Simulation summary

DFT (r2SCAN) run on NiMg2Ba (Cmcm) finished: minimum Mg–Ni interatomic distance = 2.72 angstrom, minimum Ba–Ni interatomic distance = 3.16 angstrom
DFT (r2SCAN) run on ZnCe2SrN4 (Cmcm) finished: minimum Zn–N interatomic distance = 1.98 angstrom, minimum Ce–N interatomic distance = 2.31 angstrom, minimum Sr–N interatomic distance = 2.69 angstrom